Computed values

LaYAl2O6 in P4/mmm | DFT (r2SCAN) | cell volume V (10 atoms): 104.1 Å³ | volume per atom: 10.41 Å³
ZnCdHg2SeTe3 in Pmm2 | PBE0 | cell volume V: 255.5 Å³ | number of formula units Z: 1
FeRh3Zn2 in P4/mmm | DFT (r2SCAN) | cell volume V: 79.92 Å³ | number of atoms in the cell: 6 | volume per atom: 13.32 Å³
Ca3InSbO7 in I4mm | hybrid DFT (HSE06) | cell volume V (24 atoms): 331.0 Å³